hybrid DFT (HSE06) gives RuAl3 (space group Pm-3n) a unit cell volume (8 atoms) of 114.9 Å³ and a volume per atom of 14.37 Å³. EAM (force field) predicts that CoPd (space group P63/mmc) has a volume of the unit cell (4 atoms) of 52.70 Å³. DFT (r2SCAN) predicts that Hg2GeTe4 (space group I-4) has a volume of the conventional unit cell of 470.2 Å³ and a number of atoms in the cell of 14. HISS predicts that TaCoIr (space group P63/mmc) has a unit-cell volume of 80.76 Å³ and a number of atoms in the cell of 6. MS-B86bl gives PtAlGe (space group F-43m) (remark: doubtful: the cell may not be fully relaxed) a volume of the unit cell of 209.9 Å³ and a number of formula units Z of 4. DFT (r2SCAN) gives ScAuZn2 (space group F-43m) a conventional cell volume of 264.6 Å³ and a number of atoms in the cell of 16. WC gives Pt2CuZn (space group Pmmm) a unit-cell volume of 54.77 Å³ and a number of atoms in the cell of 4. DFT (r2SCAN) predicts that LaInCdTeSe2 (space group Pm) has a unit cell volume of 408.7 Å³ and a number of formula units Z of 2.